crystal	symmetry	case	theory	result
W(100) [Pm-3n] on a LuS(100) [Fm-3m] substrate	-	-	r2SCAN+rVV10	work of interfacial separation 2.46 J/m²; shortest film–substrate distance 2.60 angstrom; contact potential difference Φ(W) − Φ(LuS) 2.68 eV
Zr3PdAl3Ge2	P-62m	-	r2SCAN	perceptual lightness L* 77; a* coordinate in CIELAB color space 3; b* value 5; C* (CIELAB color) 6
BaAu2O4	I41/a	holes	HSE06 + SOC	thermopower at room temperature for a doping level of 1e+18 cm⁻³ 696 μV K⁻¹; thermopower at room temperature for a doping level of 1e+19 cm⁻³ 500 μV K⁻¹; thermopower at room temperature for a doping level of 1e+20 cm⁻³ 313 μV K⁻¹; thermopower at room temperature for a doping level of 1e+21 cm⁻³ 170 μV K⁻¹
SrMgSi	Pnma	P_Si	r2SCAN with HSE06 band edges	(+1/0) level relative to the valence band maximum 0.35 eV; (+1/0) level's depth below the conduction band minimum 0.01 eV